DFT results

| formula | space group | method | root mean square electron velocity on the Fermi surface [×10⁶ m/s] | logarithmic average phonon frequency ω_log [meV] | λ-weighted rms phonon frequency √⟨ω²⟩ [meV] | λ⟨(ħω)²⟩ [meV²] | λ-weighted median phonon energy [meV] | energy of the highest-frequency phonon mode [meV] |
|---|---|---|---|---|---|---|---|---|
| orthorhombic AuY2 | Pnma | r2SCAN | 0.26 | 10 | 13 | 72 | 11 | 22 |